orthorhombic BiNiB3O7 (space group Aem2, orthorhombic) was studied in r²SCAN+U, where its vibrational entropy S_vib at T = 50 K equals 10 J/(mol K), its vibrational entropy S_vib at T = 100 K equals 34 J/(mol K), its vibrational entropy S_vib at T = 200 K equals 91 J/(mol K), its vibrational entropy S_vib at T = 298 K equals 150 J/(mol K), its vibrational entropy S_vib at T = 600 K equals 300 J/(mol K) and its vibrational entropy S_vib at T = 1000 K equals 437 J/(mol K). Within a learned potential, harmonic, at constant volume, without any electrons' part, on a structure that the potential relaxed and DFT didn't, Be4Sn5As4 (space group F-43m) is found to have a constant-volume heat capacity CV at 298 K (MLIP, harmonic approximation) of 291 J/(mol K). cubic Ba4CaNb3O12 (space group Im-3m, cubic) was studied in r²SCAN, where its E_above_hull equals 35 meV per atom, its atomisation energy per atom equals 6.36 eV per atom, its electronic DOS g(EF) equals 0.24 per eV per atom, its band-structure Sommerfeld coefficient γ_band equals 11.6 mJ/(mol K²) and its crystal density equals 6.10 g/cm3. Within r²SCAN+rVV10, amorphous Ge0.05Sb0.48Se0.47 (remark: a learned potential made the glass) is found to have a vibrational entropy (300 K) of 5.42 k_B per atom and an E_ZPE of 21.6 meV per atom. Within r²SCAN, monoclinic Y2GaSn2 (space group C2/m, monoclinic) is found to have an E_above_hull of 83 meV per atom, an atomisation energy per atom of 4.20 eV per atom, an electronic DOS g(EF) of 0.31 per eV per atom, a band-structure Sommerfeld coefficient γ_band of 3.60 mJ/(mol K²), a crystal density of 6.31 g/cm3 and an E_form (SOC) of -0.684 eV per atom. Within PBEsol+DMFT, rhombohedral TaV2C2 (space group R-3m, rhombohedral) is found to have a γel of 7.580 mJ/(mol K²). tetragonal Mg2Cu2AgZn5 (space group P4/mbm, tetragonal) was studied in r²SCAN, where its E_above_hull equals 76 meV per atom, its atomisation energy per atom equals 2.23 eV per atom, its electronic DOS g(EF) equals 0.30 per eV per atom, its band-structure Sommerfeld coefficient γ_band equals 7.1 mJ/(mol K²) and its crystal density equals 6.67 g/cm3. AlPSe4 (space group P-42c) was studied in r²SCAN+rVV10, where its vibrational entropy S_vib at T = 50 K equals 38.4 J/(mol K), its vibrational entropy S_vib at T = 100 K equals 85.8 J/(mol K), its vibrational entropy S_vib at T = 200 K equals 157.8 J/(mol K), its vibrational entropy S_vib at T = 298 K equals 208.2 J/(mol K), its vibrational entropy S_vib at T = 600 K equals 306.6 J/(mol K) and its vibrational entropy S_vib at T = 1000 K equals 381.6 J/(mol K). Within PBEsol+DMFT, tetragonal Co2NiCdN (space group P4/mmm, tetragonal) (using the Co2NiZnN cell parameters) is found to have a γel of 39.380 mJ/(mol K²). rhombohedral NiCr3S6 (space group R-3, rhombohedral) was studied in r²SCAN, where its E_above_hull equals 50 meV per atom, its atomisation energy per atom equals 4.14 eV per atom, its electronic DOS g(EF) equals 0.43 per eV per atom, its band-structure Sommerfeld coefficient γ_band equals 10.2 mJ/(mol K²) and its crystal density equals 4.01 g/cm3. Within r²SCAN, monoclinic Pd8SnGe2 (space group C2/m, monoclinic) is found to have an E_above_hull of 34 meV per atom, an atomisation energy per atom of 4.44 eV per atom, an electronic DOS g(EF) of 0.37 per eV per atom, a band-structure Sommerfeld coefficient γ_band of 9.7 mJ/(mol K²), a crystal density of 10.78 g/cm3 and an E_form (SOC) of -0.453 eV per atom. Within r²SCAN, tetragonal LaMgIn3 (space group I-4m2, tetragonal) is found to have an E_above_hull of 36 meV per atom, an atomisation energy per atom of 3.03 eV per atom, an electronic DOS g(EF) of 0.59 per eV per atom, a band-structure Sommerfeld coefficient γ_band of 6.95 mJ/(mol K²) and a crystal density of 6.30 g/cm3. Within r²SCAN, SrCaB12 (space group P4/mmm) is found to have an E_above_hull of 0.0 meV per atom, an atomisation energy per atom of 6.09 eV per atom, an electronic DOS g(EF) of 0.012 per eV per atom, a band-structure Sommerfeld coefficient γ_band of 0.4 mJ/(mol K²) and a crystal density of 2.96 g/cm3. Within r²SCAN+rVV10, amorphous Ta74Ti26 oxide (remark: a learned potential made the glass) is found to have a vibrational entropy (300 K) of 2.36 k_B per atom and an E_ZPE of 72.5 meV per atom. monoclinic Zr5N6 (space group C2/m, monoclinic) was studied in r²SCAN, harmonic, where its ratio of the frequencies just above and just below the lowest phonon gap in r2SCAN (1 for a gapless spectrum) equals 1.13, its r2SCAN ZPE equals 64.1 meV per atom and its harmonic vibrational entropy at 298 K from r2SCAN equals 204 J/(mol K). cubic Zr2FeRu (space group Fm-3m, cubic) was studied in r²SCAN, where its E_above_hull equals 74 meV per atom, its atomisation energy per atom equals 5.95 eV per atom, its electronic DOS g(EF) equals 0.41 per eV per atom, its band-structure Sommerfeld coefficient γ_band equals 3.88 mJ/(mol K²) and its crystal density equals 8.37 g/cm3.